Simulation summary

1. SrCaSn(100) (Pnma), Sr termination above Ca: r2SCAN surface relaxation Δz of the outer Sr atoms (relative to the slab center, outward positive) -0.33 Å
2. BaZrO3 (I4/mcm), (100) surface, ending in O over BaZrO: r2SCAN surface relaxation Δz of the outer O atoms (relative to the slab center, outward positive) -0.39 Å
3. Ca3Ga4Ge2(001) (C2/m), Ga termination above Ca: r2SCAN surface relaxation Δz of the outer Ga atoms (relative to the slab center, outward positive) 0.10 Å
4. rock-salt ThAs(110), ThAs termination above ThAs: r2SCAN+rVV10 surface relaxation Δz of the outer Th atoms (relative to the slab center, outward positive) -0.21 Å, surface relaxation Δz of the outer As atoms (relative to the slab center, outward positive) 0.05 Å
5. BaPdWO6(11-22) (P312), O termination above 2 O: r2SCAN surface relaxation Δz of the outer O atoms (relative to the slab center, outward positive) -0.38 Å
6. TiBr2(10-13) (P-3m1), Br termination above Br, Ti and Br: r2SCAN+U+rVV10 surface relaxation Δz of the outer Br atoms (relative to the slab center, outward positive) -0.33 Å
7. BaNiGe (Pnma), (100) surface, ending in BaGe over Ni: r2SCAN surface relaxation Δz of the outer Ba atoms (relative to the slab center, outward positive) 0.05 Å, surface relaxation Δz of the outer Ge atoms (relative to the slab center, outward positive) -0.20 Å
8. ScNiRu(001) (Imma), a half layer of Ni termination above Sc: r2SCAN surface relaxation Δz of the outer Ni atoms (relative to the slab center, outward positive) -0.20 Å
9. Ti6ON2(2-1-11) (P-31m), 3 Ti termination above ON2: r2SCAN surface relaxation Δz of the outer Ti atoms (relative to the slab center, outward positive) -0.12 Å
10. Y3C4(100) (P4/mnc), Y3C3 termination above 2 C, Y3C3, Y3C4, Y3C3, 2 C, Y3C3, Y3C3, 2 C, Y3C3, Y3C4, Y3C3, 2 C, Y3C3 and 2 Y: r2SCAN surface relaxation Δz of the outer Y atoms (relative to the slab center, outward positive) -0.12 Å
11. Ba3Mg2Sb4(11-2) (C2/m), Mg termination above Sb: r2SCAN+rVV10 surface relaxation Δz of the outer Mg atoms (relative to the slab center, outward positive) -0.38 Å
12. Li2TaO3(101) (Immm), a half layer of TaO termination above LiO: r2SCAN surface relaxation Δz of the outer Ta atoms (relative to the slab center, outward positive) -0.27 Å, surface relaxation Δz of the outer O atoms (relative to the slab center, outward positive) -0.09 Å
13. Zr2V3Ru(10-11) (P63/mmc), a half layer of Ru termination above ZrV: r2SCAN surface relaxation Δz of the outer Ru atoms (relative to the slab center, outward positive) -0.33 Å
14. Sr7In3O2(110) (Cmmm), a half layer of Sr termination above SrO, Sr and In: r2SCAN surface relaxation Δz of the outer Sr atoms (relative to the slab center, outward positive) -0.10 Å
15. CdBe4Te5(1110) (I-4m2), Te termination above CdBe4Te3: r2SCAN+rVV10 surface relaxation Δz of the outer Te atoms (relative to the slab center, outward positive) 0.26 Å
16. perovskite LaTmO3(100), 2 O termination above LaO: r2SCAN surface relaxation Δz of the outer O atoms (relative to the slab center, outward positive) -0.37 Å
17. CeCu2Ge2(103) (I4/mmm), Cu termination above Ge: r2SCAN surface relaxation Δz of the outer Cu atoms (relative to the slab center, outward positive) -0.44 Å
18. Gd3CoNi(20-1) (C2/m), Gd termination above Gd and Co: r2SCAN surface relaxation Δz of the outer Gd atoms (relative to the slab center, outward positive) -0.09 Å
19. BeAl2SiN4(102) (I-42m), BeAl2SiN4 termination above BeAl2SiN4: r2SCAN surface relaxation Δz of the outer N atoms (relative to the slab center, outward positive) -0.02 Å, surface relaxation Δz of the outer Al atoms (relative to the slab center, outward positive) -0.15 Å, surface relaxation Δz of the outer Si atoms (relative to the slab center, outward positive) -0.26 Å, surface relaxation Δz of the outer Be atoms (relative to the slab center, outward positive) -0.24 Å
20. ErP (Fm-3m), (110) surface, ending in ErP over ErP: r2SCAN surface relaxation Δz of the outer Er atoms (relative to the slab center, outward positive) -0.20 Å, surface relaxation Δz of the outer P atoms (relative to the slab center, outward positive) 0.04 Å
21. Hf2Ag (I4/mmm), (103) surface, ending in Hf2Ag over Hf2Ag: r2SCAN surface relaxation Δz of the outer Hf atoms (relative to the slab center, outward positive) -0.04 Å, surface relaxation Δz of the outer Ag atoms (relative to the slab center, outward positive) -0.06 Å
22. K2Nb3O5Cl7(100) (C2/c), K termination above 3 Cl: r2SCAN surface relaxation Δz of the outer K atoms (relative to the slab center, outward positive) -0.77 Å
23. Al2S3(0001) (R-3c), Al termination above 3 S: r2SCAN surface relaxation Δz of the outer Al atoms (relative to the slab center, outward positive) -1.86 Å
24. double perovskite NaNd2IrO6(010), O termination above O: r2SCAN surface relaxation Δz of the outer O atoms (relative to the slab center, outward positive) -0.17 Å